compound  symmetry  theory  hole Fröhlich mass [m_e]  Fröhlich effective mass for electrons [m_e]
Mg6GeO8  Fm-3m  DFT (r2SCAN)  3.7  0.38